triclinic Pb2B2O5 [P1, triclinic] by HSE06 → high-frequency dielectric constant 3.99, real part of the refractive index 2.00, linear birefringence 0.078, electronic zero-frequency reflectivity R(0) 0.111, electronic polarizability αe 14.5 Å³ per formula unit
Cd3ZnSe4 [P-43m] by r2SCAN and r2SCAN+rVV10 → high-frequency dielectric constant 6.53, ionic contribution to the dielectric constant 3.31, real part of the refractive index 2.56, linear birefringence 0.000, electronic zero-frequency reflectivity R(0) 0.191, electronic polarizability αe 33.2 Å³ per formula unit